DFT results

According to r2SCAN meta-GGA, freieslebenite AgPbSbS3 has a total magnetic moment of 0.00 μB/formula unit.
According to r2SCAN meta-GGA, Bi2TiAlO6 (I4mm) (remark: another spin order may be lower) has a net magnetic moment of 0.78 μB/formula unit.
According to r²SCAN+rVV10, O3-NaVS2 (R-3m) (remark: the magnetic order is undecided) has a total magnetic moment of 2.0 μB per formula unit.
According to r²SCAN+rVV10, NaAlSi2N4 (Pc) has a total magnetic moment per formula unit of 0.00 μB.
At the r²SCAN+rVV10 level, Ca2BeP2 (Ibam) shows a magnetic moment of 0.00 μB per formula unit.
According to PBEsol+SOC, V3CrN4 (R-3m) (remark: doubtful; another spin order may be lower) has a net moment of 1.97 μB/formula unit.
According to r²SCAN+rVV10, Ba6Y17InO32 (Pm) has a magnetic moment of 0.00 μB/formula unit.
According to r2SCAN meta-GGA, Sc2HfN (C2/m) (remark: the magnetic order is undecided) has a total magnetic moment per formula unit of 0.43 μB.